DFT results

* Mg8Au3Sn2 (Cmmm): r2SCAN reflection dip wavelength λ_dip 540 nm, reflectivity at the dip 50 %
* TiFe2Rh (F-43m, cubic): r2SCAN reflection dip wavelength λ_dip 390 nm, reflectivity at the dip 53 %
* TiCu2Si2 (I4/mmm): r2SCAN reflection dip wavelength λ_dip 520 nm, reflectivity at the dip 49 %
* GdOs2Al2B (P4/mmm, tetragonal): r2SCAN reflection dip wavelength λ_dip 420 nm, reflectivity at the dip 33 %
* CoPtS4 (C2/m): r2SCAN+rVV10 reflection dip wavelength λ_dip 730 nm, reflectivity at the dip 41 %
* FeB4 (P63/mmc): r2SCAN reflection dip wavelength λ_dip 410 nm, reflectivity at the dip 31 %
* CaPtAl3 (Pnma, orthorhombic): r2SCAN reflection dip wavelength λ_dip 440 nm, reflectivity at the dip 47 %
* YAsSe (P4/nmm): r2SCAN reflection dip wavelength λ_dip 460 nm, reflectivity at the dip 21 %